Computed values

Crystal, Symmetry, Method, Result
Na2La2PaSe6, C2/m, r²SCAN+rVV10, protactinium site moment 0.96 μB
Rh2FeAl, "P4/mmm, tetragonal", DFT-r2SCAN, rhodium site moment 0.59 μB; iron site moment 3.43 μB
CaEuPd4Tl2, P-6m2, DFT-r2SCAN, europium site moment 6.74 μB
CoPdPt2, "P4/mmm, tetragonal", DFT-r2SCAN, cobalt site moment 2.27 μB; palladium site moment 0.23 μB; platinum site moment 0.37 μB
LaMgSb2, "P4/nmm, tetragonal", r²SCAN+rVV10, lanthanum site moment 0.10 μB
BiVO3F, P21/c, r²SCAN+U, vanadium site moment 0.74 μB
Rb3MnBr7, "P4/mbm, tetragonal", r²SCAN+U+rVV10, manganese site moment 3.57 μB
Fe2Pd9Cu, P4/mmm, DFT-r2SCAN, iron site moment 3.55 μB
RbLiPuBr5, "C2/c, monoclinic", r²SCAN+U, plutonium site moment 4.81 μB
CsNaNpCl6, "P-31c, trigonal", r²SCAN+rVV10, neptunium site moment 2.86 μB
KAgUSe3, "Cmcm, orthorhombic", r²SCAN+rVV10, uranium site moment 2.00 μB
NaSr2OsO6, "P-1, triclinic", DFT-r2SCAN, osmium site moment 0.44 μB
Rb7GdFe6O2(PO4)8, "P-1, triclinic", r²SCAN+U, gadolinium site moment 6.85 μB
CeAlGeO, "P4/nmm, tetragonal", DFT-r2SCAN, cerium site moment 0.87 μB
Ti11Ni4Ga9, "Cmmm, orthorhombic", DFT-r2SCAN, nickel site moment 0.04 μB
CsEu2F8, "Cmmm, orthorhombic", DFT-r2SCAN, europium site moment 5.73 μB